DFT (r2SCAN) predicts that KZnNpO5 (C2/c) has an energy above hull (E_hull) of 101 meV per atom, a cohesive energy (E_coh) of 4.91 eV atom⁻¹, a crystallographic density Dx of 5.53 g/cc and an E_form (SOC) of -2.349 eV atom⁻¹.

r2SCAN+rVV10 gives CsHgRhCl6 (P312) an energy above hull (E_hull) of 52 meV per atom, a cohesive energy (E_coh) of 2.90 eV atom⁻¹, a crystallographic density Dx of 3.80 g/cc and an E_form (SOC) of -1.205 eV atom⁻¹.

DFT (r2SCAN) predicts that AlAsTe (Pca21) has an energy above hull (E_hull) of 97 meV per atom, a cohesive energy (E_coh) of 3.27 eV atom⁻¹, a crystallographic density Dx of 5.49 g/cc and an E_form (SOC) of -0.350 eV atom⁻¹.

DFT (r2SCAN) predicts that RbSnIO6 (P6322) has an energy above hull (E_hull) of 38 meV per atom, a cohesive energy (E_coh) of 3.63 eV atom⁻¹, a crystallographic density Dx of 4.60 g/cc and an E_form (SOC) of -1.135 eV atom⁻¹.

r2SCAN+rVV10 gives CsEuI3 (P4/mbm) an energy above hull (E_hull) of 23 meV per atom, a cohesive energy (E_coh) of 3.34 eV atom⁻¹, a crystallographic density Dx of 4.59 g/cc and an E_form (SOC) of -1.814 eV atom⁻¹.

r2SCAN+rVV10 predicts that Li2PdI6 (P-31m) has an energy above hull (E_hull) of 19 meV per atom, a cohesive energy (E_coh) of 2.50 eV atom⁻¹, a crystallographic density Dx of 5.03 g/cc and an E_form (SOC) of -0.678 eV atom⁻¹.

r2SCAN+rVV10 gives Rb4AgAuP2 (C2/m) an energy above hull (E_hull) of 0.0 meV per atom, a cohesive energy (E_coh) of 2.66 eV atom⁻¹, a crystallographic density Dx of 4.87 g/cc and an E_form (SOC) of -0.486 eV atom⁻¹.

DFT (r2SCAN) predicts that Ta2FeRuAs2 (Pm) has an energy above hull (E_hull) of 46 meV per atom, a cohesive energy (E_coh) of 5.86 eV atom⁻¹, a crystallographic density Dx of 11.37 g/cc and an E_form (SOC) of -0.424 eV atom⁻¹.

DFT (r2SCAN) predicts that YAg5Se4 (Immm) has an energy above hull (E_hull) of 66 meV per atom, a cohesive energy (E_coh) of 3.45 eV atom⁻¹ and a crystallographic density Dx of 6.62 g/cc.

r2SCAN+U predicts that Fe3OF5 (P21) has an energy above hull (E_hull) of 44 meV per atom and a crystallographic density Dx of 4.35 g/cc.

r2SCAN+rVV10 predicts that Y2Te3 (P-1) has an energy above hull (E_hull) of 11 meV per atom, a cohesive energy (E_coh) of 4.91 eV atom⁻¹, a crystallographic density Dx of 5.32 g/cc and an E_form (SOC) of -1.665 eV atom⁻¹.

r2SCAN+rVV10 predicts that Rb3KMg2Cl8 (P-3m1) has an energy above hull (E_hull) of 86 meV per atom, a cohesive energy (E_coh) of 3.47 eV atom⁻¹ and a crystallographic density Dx of 2.34 g/cc.